Within r2SCAN+rVV10, monoclinic CdSbSe₂Cl in C2/m, monoclinic is found to have a shear modulus G of 18 GPa and an E-modulus of 47 GPa.
Within r2SCAN, tetragonal Sc₂CoIn in P4/mmm, tetragonal is found to have a shear modulus G of 53 GPa and an E-modulus of 131 GPa.
cubic Laves phase ScIr₂ was studied in r2SCAN, where its shear modulus G equals 107 GPa and its E-modulus equals 279 GPa.
Within r2SCAN, cubic Ca₆In₂O in Fm3̄m, cubic is found to have a shear modulus G of 14 GPa and an E-modulus of 37 GPa.
Within r2SCAN+rVV10, cubic AsTe in Fm3̄m, cubic is found to have a shear modulus G of 22.9 GPa, an E-modulus of 61.9 GPa, a Poisson's ratio σ of 0.35, a volumetric mass density of 6.63 g/cc, a B of 70.7 GPa and an A^U of 3.9.
orthorhombic LaZn₂In in Cmcm, orthorhombic was studied in r2SCAN, where its shear modulus G equals 41.6 GPa, its E-modulus equals 103 GPa, its Poisson's ratio σ equals 0.24, its volumetric mass density equals 7.18 g/cc, its B equals 64.8 GPa and its A^U equals 0.20.
hexagonal ScMgTiB₆ in P6mm, hexagonal was studied in r2SCAN, where its shear modulus G equals 171 GPa and its E-modulus equals 395 GPa.
Within r2SCAN, rhombohedral Zr₃PS₄ in R3̄m, rhombohedral is found to have a shear modulus G of 23 GPa and an E-modulus of 56 GPa.
Within r2SCAN+rVV10, Sr5Bi2Te2 in R3 is found to have a shear modulus G of 20 GPa and an E-modulus of 49 GPa.
Within r2SCAN, tetragonal RhPt₉Al₂ in P4/mmm, tetragonal is found to have a shear modulus G of 81.3 GPa, an E-modulus of 220 GPa, a Poisson's ratio σ of 0.35, a volumetric mass density of 17.8 g/cc, a B of 250 GPa and an A^U of 0.28.
MgCd5As4 in I41/a was studied in r2SCAN+rVV10, where its shear modulus G equals 22 GPa and its E-modulus equals 57 GPa.
Within r2SCAN, cubic Rh₂ZnGa in Fm3̄m, cubic is found to have a shear modulus G of 96.1 GPa, an E-modulus of 250 GPa, a Poisson's ratio σ of 0.30, a volumetric mass density of 10.6 g/cc, a B of 209 GPa and an A^U of 0.13.